First-principles data

When BaSrMgAs<sub>2</sub> [#36] is calculated with r²SCAN+rVV10, the max. phonon frequency is 294 cm⁻¹, the highest zone-centre LO frequency is 294 cm⁻¹, the average phonon wavenumber is 139 cm⁻¹, the equivalent Debye temperature for the first phonon frequency moment is 267 K, the max. phononic bandgap width is 19 cm⁻¹ and the vibrational energy at 0 K is 25.9 meV per atom.
When SrTiGeO5 [P21/c] is calculated with r2SCAN, the max. phonon frequency is 883 cm⁻¹, the average phonon wavenumber is 371 cm⁻¹, the equivalent Debye temperature for the first phonon frequency moment is 713 K, the max. phononic bandgap width is 49 cm⁻¹, the vibrational energy at 0 K is 69.1 meV per atom and the gravimetric heat capacity at constant volume (298 K) is 0.521 J g⁻¹ K⁻¹.
When Na<sub>2</sub>PbI<sub>4</sub> [#65] is calculated with r²SCAN+rVV10, the max. phonon frequency is 164 cm⁻¹, the highest zone-centre LO frequency is 164 cm⁻¹, the average phonon wavenumber is 83 cm⁻¹, the equivalent Debye temperature for the first phonon frequency moment is 159 K, the max. phononic bandgap width is 15 cm⁻¹ and the vibrational energy at 0 K is 15.4 meV per atom.
We ran r2SCAN on Cs2V2O6·H2O [Pbcm] and found that its max. phonon frequency is 3542 cm⁻¹, its highest zone-centre LO frequency is 3542 cm⁻¹, its average phonon wavenumber is 544 cm⁻¹, its equivalent Debye temperature for the first phonon frequency moment is 1043 K, its max. phononic bandgap width is 1836 cm⁻¹ and its vibrational energy at 0 K is 101.1 meV per atom.